Task: estimate the DFT (r2SCAN) result for LaSc3 (space group Imm2, No. 44).
Answer: energy above the hull (EAH) 98 meV per atom, cohesion energy 3.91 eV atom⁻¹, N(EF) 1.45 per eV per atom, bare linear specific-heat coefficient γb 13.68 mJ/(mol K²) and D_calc 4.11 g/cc

Task: estimate the r2SCAN+U+rVV10 result for MnIBr4 (space group C2/c, No. 15).
Answer: energy above the hull (EAH) 80 meV per atom, N(EF) 0.38 per eV per atom, bare linear specific-heat coefficient γb 5.34 mJ/(mol K²), D_calc 4.22 g/cc and formation enthalpy with spin-orbit coupling -0.581 eV atom⁻¹